Computed values

crystal	symmetry	system	experiment	method	remark	result
LaAgSb2	P4/nmm	-	-	DFT (PBEsol)	-	lowest optical phonon at the zone centre (negative if imaginary) 53.99 cm⁻¹
Ti3Cu4	I4/mmm	uniaxially strained by +0.5% along [001]	-	r2SCAN meta-GGA	-	lowest optical phonon at the zone centre (negative if imaginary) 116.5 cm⁻¹
ZnGeP2	P-4m2	-	ZnGeP2 (I-42d): thermal conductivity 35 W/(m K) (single crystal, in the basal plane); ZnGeP2 (chalcopyrite, I-42d): thermal conductivity 0.35 W/(cm K), or 35 W/(m K) (single crystal), thermal conductivity 36 W/(m K) (single crystal, along c)	r2SCAN meta-GGA	-	lowest optical phonon at the zone centre (negative if imaginary) 101.8 cm⁻¹; mean lattice thermal conductivity at 300 K 51.88 W/(m K); lattice thermal conductivity across the c axis at 300 K 54.35 W/(m K); lattice thermal conductivity along the c axis at 300 K 46.94 W/(m K); mean lattice thermal conductivity at 300 K with a single isotope of each element 59.58 W/(m K)
Cs2PdTe2	Immm	-	-	r²SCAN+D3(BJ)-ATM	-	lowest optical phonon at the zone centre (negative if imaginary) 35.40 cm⁻¹; mean electronic relative permittivity 6.538; long-wavelength refractive index (mean over directions) 2.557
Hf2Ti2Ru	R-3m	-	-	WC	-	lowest optical phonon at the zone centre (negative if imaginary) 120.3 cm⁻¹
Ti2Rh4SiGe	Cmmm	ε_biax = +0.75% in the (001) plane	-	HISS	-	lowest optical phonon at the zone centre (negative if imaginary) 28.63 cm⁻¹
AgCuSb	F-43m	-	-	DFT (PBEsol)	-	lowest optical phonon at the zone centre (negative if imaginary) 114.3 cm⁻¹; electron-phonon coupling constant λ 0.334; electrons' mean free path at 300 K 13.11 nm
KTaSe2	P63/mmc	-	-	DFT (PBEsol)	-	lowest optical phonon at the zone centre (negative if imaginary) 34.35 cm⁻¹
Mg3Hg3Se5Te	P3m1	-	-	PET-OMAD-S (machine-learned potential)	-	lowest optical phonon at the zone centre (negative if imaginary) 13.95 cm⁻¹
BeHg3Te4	P-4m2	-	-	PET-MAD-S 1.6 (machine-learned potential)	-	lowest optical phonon at the zone centre (negative if imaginary) 18.16 cm⁻¹
VPd3	Pm-3m	+2.4% biaxial strain in the (111) plane	-	HSE06 hybrid DFT	not the ground state	lowest optical phonon at the zone centre (negative if imaginary) 85.08 cm⁻¹
NbCoGa2	P4/mmm	-	-	HISS	-	lowest optical phonon at the zone centre (negative if imaginary) 118.3 cm⁻¹